Computed values

- Si1−xSnx (x = 0.09375)/Si1−xGex (x = 0.59375) interface, (001) orientation, at the in-plane lattice constant of Si0.5Ge0.5: HSE06 with spin–orbit coupling theoretical Eg(Si0.90625Sn0.09375) 0.839 eV, theoretical Eg(Si0.40625Ge0.59375) 0.955 eV
- In0.3125Ga0.6875As/In0.5Al0.125Ga0.375As0.6875Sb0.3125 on InP(001): HSE06 with spin–orbit coupling theoretical Eg(In0.3125Ga0.6875As) 0.589 eV